Calculated properties

## tetragonal SrBiMn2O6 (I4mm)
PBEsol+DMFT at 600 K, paramagnetic results
DMFT local moment μ_loc (instantaneous): 3.578 Bohr magnetons
long-lived local magnetic moment (DMFT): 3.40 Bohr magnetons
paramagnetic DMFT band gap: 0.0 eV